Computed values

Crystal	Symmetry	Theory	Remark	Result	experiment
C16H20N2	P2_1/c	r2SCAN+rVV10	-	convex hull distance ΔE_hull 145 meV/atom; cohesive energy E_c 4.78 eV atom⁻¹; density 1.25 g/cm3	-
B1 C9 F5 K1 N3	P2_1/c	r2SCAN	-	convex hull distance ΔE_hull 623 meV/atom; cohesive energy E_c 5.50 eV atom⁻¹; density 1.74 g/cm3	-
Fe1 Mo3 S4	P-1	r2SCAN	-	convex hull distance ΔE_hull 23 meV/atom; cohesive energy E_c 4.88 eV atom⁻¹; density 5.77 g/cm3	-
CuMgMn3O8	C2/m	r2SCAN+U	-	convex hull distance ΔE_hull 93 meV/atom; density 4.49 g/cm3	-
C9H20ClO3PV	P-1	r2SCAN+rVV10	-	convex hull distance ΔE_hull 85 meV/atom; cohesive energy E_c 4.33 eV atom⁻¹; density 1.58 g/cm3	-
pyrochlore Gd2Mn2O7	-	r2SCAN+U	-	convex hull distance ΔE_hull 0.0 meV/atom; density 7.11 g/cm3	-
CePa2O7	R-3m	r2SCAN	-	convex hull distance ΔE_hull 0.0 meV/atom; cohesive energy E_c 7.47 eV atom⁻¹; density 8.76 g/cm3; ΔH_f (incl. SOC) -3.829 eV atom⁻¹	-
F6 Li2 Pd1	P4_2/mnm	r2SCAN	-	convex hull distance ΔE_hull 0.0 meV/atom; cohesive energy E_c 3.69 eV atom⁻¹; density 4.06 g/cm3	density = 4 g/cm³ (Na2SnF6 type, pycnometry)
Ce1 Cs4 Np3 Se8	R-3m	r2SCAN+rVV10	-	convex hull distance ΔE_hull 0.0 meV/atom; cohesive energy E_c 4.60 eV atom⁻¹; density 6.11 g/cm3	-
Ba3 Bi2 O9 Te1	P-3c1	r2SCAN	-	convex hull distance ΔE_hull 0.0 meV/atom; cohesive energy E_c 4.67 eV atom⁻¹; density 7.39 g/cm3; ΔH_f (incl. SOC) -2.032 eV atom⁻¹	-
Al4 C4 Ce1	I4/m	r2SCAN	-	convex hull distance ΔE_hull 20 meV/atom; cohesive energy E_c 5.72 eV atom⁻¹; density 4.44 g/cm3	-
GeS	P212121	r2SCAN	-	convex hull distance ΔE_hull 95 meV/atom; cohesive energy E_c 3.62 eV atom⁻¹; density 3.75 g/cm3	GeS (Pnma): cohesive energy = 715 kJ/mol, or 3.71 eV per atom (heats of formation); GeS (amorphous): density = 3.31 g/cm³ (red-brown form, specific gravity)
Cd1 F2 O1 Pb1	Cmcm	r2SCAN+rVV10	-	convex hull distance ΔE_hull 14 meV/atom; cohesive energy E_c 3.88 eV atom⁻¹; density 8.05 g/cm3; ΔH_f (incl. SOC) -2.004 eV atom⁻¹	-
Cu2 Te4 Ti1 Tl2	C222	r2SCAN+rVV10	-	convex hull distance ΔE_hull 0.0 meV/atom; cohesive energy E_c 3.55 eV atom⁻¹; density 7.18 g/cm3; ΔH_f (incl. SOC) -0.412 eV atom⁻¹	-
YbFeB4	Pbam	r2SCAN	One compound that might be among its lowest competing phases, Yb2FeB6 (structure by analogy, space group Pbam, with 36 atoms in its primitive cell), went uncalculated, so the energy above the hull may be too low	convex hull distance ΔE_hull 0.0 meV/atom	-
Ba4La2Cu2O9	P-4n2	r2SCAN	-	convex hull distance ΔE_hull 0.0 meV/atom; cohesive energy E_c 5.54 eV atom⁻¹; density 6.44 g/cm3	-